DFT results

Formula	Functional	Remark	Calculated bandgap energy with band tails included [eV]
amorphous Si95Al5 oxide	HSE06	a learned potential made the glass	6.450